rhombohedral CaBi2SnO6 (space group R3) was studied in r2SCAN, where its calculated E_g (nonpolar reference) equals 3.34 eV.
Within r2SCAN, an aluminum–fluorine defect pair (AlTi–FO) in rutile (TiO2) (remark: sensitive to the host's soft mode) is found to have an E_bind ((Al_Ti-F_O)^{×} from Al_Ti′ + F_O^{•}, energy released on pairing) of 0.11 eV.
Within r2SCAN, tetragonal CoNi6Rh (space group P4/mmm) is found to have a plasma frequency of 5.69 eV, a root-mean-square Fermi velocity of 3.79 ×10⁵ m/s, a ρ_0 × λ of 7.73 ×10⁻¹⁶ Ω m², a minimum plasma frequency of 5.67 eV, an ω_p,max of 5.72 eV and a resistivity scaling figure of merit ρλ for the best axis of 7.62 ×10⁻¹⁶ Ω m².
rutile FeF2 (space group P42/mnm) was studied in r²SCAN+U, where its average Fe Bader charge equals 1.61 e and its average F Bader charge equals -0.80 e.
Within r2SCAN, GdAuAl4Ge2 (space group R-3m) is found to have an average interband contribution to Im(ε) in the 800–2500 nm range of 14.
Within r2SCAN, tetragonal Nb2Ni9Al (space group P4/mmm) is found to have a Nb 4d projected DOS at the Fermi level (states/eV per Nb atom) of 1.41, a Ni 3d projected DOS at the Fermi level (states/eV per Ni atom) of 0.46 and an Al 3p projected DOS at the Fermi level (states/eV per Al atom) of 0.58.
Ni on Zn's site in brannerite-type ZnV2O6 (space group C2/m) was studied in r²SCAN with HSE06 band edges, where its number of unpaired electrons per defect of charge +2 equals 0.00, its number of unpaired electrons per defect of charge +1 equals 1, its number of unpaired electrons per defect of charge 0 equals 2 and its number of unpaired electrons per defect of charge -1 equals 1.
C5H4CdN2O5 (space group P21/c) was studied in r²SCAN+rVV10, where its E_hull equals 119 meV per atom, its atomisation energy per atom equals 5.04 eV per atom and its theoretical density equals 2.97 g/cm³.
Within r2SCAN, hexagonal Ta3ZnC2 (space group P63/mmc) is found to have a position of the reflectivity dip of 420 nm and a R_min at the reflectivity dip of 48 %.
Within HSE06, monoclinic Ca3AsP (space group C2/c) is found to have a calculated bandgap of 1.8 eV.
A sheet of BiSeI (space group P21/m) (3 layers) was studied in r²SCAN+D3(BJ), where its cleavage energy equals 0.2 J/m^2.
orthorhombic Na2SiO3 (space group Cmc21) was studied in r2SCAN, where its average Na Bader charge equals 0.88 e, its average Si Bader charge equals 3.30 e and its average O Bader charge equals -1.68 e.
Within r2SCAN, the (010) surface of La2Rh5B4 (space group Fmmm) (ending in half a plane of La2Rh over 2 B) is found to have an outward relaxation of surface La atoms relative to the slab center of -0.29 Å and an outward relaxation of surface Rh atoms relative to the slab center of -0.16 Å.
Within rSCAN, cubic ZnZrRuRh (space group F-43m) is found to have a formation enthalpy of -0.6 eV per atom.
Conduction-band electrons in orthorhombic PtOF2 (space group Pca21) was studied in HSE06 with spin–orbit coupling, where its thermopower S with 1e+18 carriers/cm³ at room temperature equals -571 μV/K, its thermopower S with 1e+19 carriers/cm³ at room temperature equals -374 μV/K, its thermopower S with 1e+20 carriers/cm³ at room temperature equals -188 μV/K and its thermopower S with 1e+21 carriers/cm³ at room temperature equals -52 μV/K.
Lu2O2S (space group P-3m1) (temperature: 300, grain: 20) was studied in Boltzmann equation in PET-MAD, on a structure that the potential relaxed and DFT didn't, where its off-diagonal fraction κ_OD/κ_L at room temperature (phonon Boltzmann transport, MLFF) equals 1.00 %, its Γ_4ph/Γ_total of heat-carrying modes (300 K, BTE, ML potential) equals 5.0 %, its Λ at κ_cum/κ_L = 0.5 (MLP-based phonon BTE, 300 K) equals 57.1 nm, its lattice contribution to the a-axis thermal conductivity at room temperature (MLFF + BTE) equals 16.95 W/mK, its lattice contribution to the thermal conductivity along b at room temperature (Boltzmann transport, ML interatomic potential) equals 16.95 W/mK and its MLIP-based BTE lattice thermal conductivity along c at room temperature equals 10.34 W/mK.
Tl9CeTe6 (space group I4/m) was studied in r²SCAN+rVV10, where its electron effective mass for density of states calculations equals 0.33 m_e, its effective density of states in the conduction band at room temperature equals 4.7e+18 per cm³, its energy distance to the next-lowest conduction band with the same spin orientation equals 0.29 eV, its ΔE from CBM to opposite-spin CBM equals 0.02 eV, its DOS effective mass m*_DOS (holes) equals 15 m_e and its effective density of states in the valence band at room temperature equals 1.5e+21 per cm³.
A (118) slab of tetragonal LiCuAl4 (space group I4/mmm) was studied in r2SCAN, where its surface formation energy equals 0.9 J/m^2.
Within r2SCAN, a (001) slab of tetragonal LaAgOS (space group P4/nmm) (terminated by a half layer of Ag over S, from the bulk band edges) is found to have an E_vac − E_VBM of 5.3 eV.
monoclinic IrVSe4 (space group Cm) was studied in r²SCAN+rVV10, where its R(450 nm) equals 44 %, its R(550 nm) equals 41 %, its R(633 nm) equals 40 % and its R(650 nm) equals 40 %.
Within r2SCAN, tetragonal Zr3Au4Sn4 (space group I-42m) is found to have a ratio of bulk to shear moduli (K/G) of 2.44, a longitudinal wave speed c_L of 4.07 km s⁻¹, a transverse acoustic velocity of 2.10 km s⁻¹, a Debye sound velocity v_D of 2.35 km s⁻¹, a T_Debye of 241 K and a minimal lattice thermal conductivity (k_min) of 0.55 W/mK.
Within SevenNet-0 (machine-learned potential), orthorhombic InAlO3 (space group Pmn21) is found to have a frequency of the lowest Γ-point optical mode (negative values denote imaginary frequencies) of -81.33 cm-1.
monoclinic W3Al2Si4 (space group C2) was studied in r2SCAN, where its calculated bandgap equals 0.0 eV.
Within r2SCAN, orthorhombic La3TaN4 (space group Pmn21) is found to have a SOC-corrected cohesive energy of 6.25 eV per atom.
monoclinic Sr2Ag2Al3 (space group C2/m) was studied in r2SCAN, where its R(450 nm) equals 54 %, its R(550 nm) equals 55 %, its R(633 nm) equals 58 % and its R(650 nm) equals 58 %.
Ca2MgCrN4 (space group Pmn21) was studied in r2SCAN, where its largest component of the Pockels tensor equals 2.70 pm/V, its maximum n³r equals 33.2 pm/V and its maximum electro-optic figure of merit n³r/ε (ε along the field) equals 2.58 pm/V.
Within r²SCAN+rVV10, orthorhombic RbAgNpSe3 (space group Cmcm) is found to have an electron effective mass along [001] of 2.5 m_e and an electron effective mass m_e* along the a direction of 2.7 m_e.
cubic ScPt3(111)/hexagonal ZrB2(0001) was studied in r²SCAN+rVV10, where its work of separation equals 5.30 J/m^2, its shortest film–substrate distance equals 2.23 Å and its contact potential difference (CPD) equals -1.19 eV.
Within BEEF-vdW, BaAu3Ga2 (space group P6/mmm) (remark: without LO-TO splitting) is found to have a highest optical phonon frequency at Γ of 153 cm-1.
Within r2SCAN, cubic Li2AgSn (space group F-43m) is found to have a B_0 of 52 GPa.
orthorhombic ZrTaMo4 (space group Cmmm) was studied in EAM (force field) (remark: without LO-TO splitting), where its highest optical phonon frequency at Γ equals 264 cm-1.
Within r2SCAN, hexagonal CaAuIn (space group P-62m) is found to have an imaginary part of the interband dielectric function at 0.5 eV of 61, an imaginary part of the interband dielectric function at 0.75 eV of 45, an imaginary part of the interband dielectric function at 1 eV of 36, an imaginary part of the interband dielectric function at 1.25 eV of 22, an imaginary part of the interband dielectric function at 1.5 eV of 22 and an imaginary part of the interband dielectric function at 2 eV of 17.